Computed values

KHoS₂(101̄4) contacted by TbAs(100) by r2SCAN+rVV10 with HSE06 band edges (remark: this method failed a lab check: a barrier's change between two metals on one substrate; 4f levels left out) -> electron barrier 0.84 eV, hole barrier 2.34 eV
hexagonal MoTe₂(0001) contacted by Au(111) by r2SCAN+rVV10 with HSE06 band edges (remark: this method failed a lab check: a barrier's change between two metals on one substrate) -> electron barrier 0.447 eV, hole barrier 0.761 eV
HfSiS–1L α-In₂Se₃ (tetrahedral In down) interface by r2SCAN+rVV10 with HSE06 band edges (remark: this method failed a lab check: a barrier's change between two contacts, against spectra) -> electron barrier 0.662 eV, hole barrier 0.876 eV
H-terminated diamond(110) contacted by Ru₂Si by r2SCAN with HSE06 band edges (remark: this method failed its lab check) -> electron barrier 4.87 eV, hole barrier 0.43 eV